Au4 Ba3 Ge4 (Immm); r²SCAN; unit cell volume (22 atoms) 563.6 Å³; volume per atom 25.62 Å³
Gd2Bi2O7 (Fd-3m); r²SCAN; unit-cell volume 1296 Å³; number of formula units Z 8
Heusler ThAu2In; GGA-PBEsol; volume of the unit cell 353.8 Å³; number of atoms in the cell 16
Mg3 S1 Se2 (P3m1); r2SCAN+D3(BJ)-ATM; cell volume 296.7 Å³; number of formula units Z 2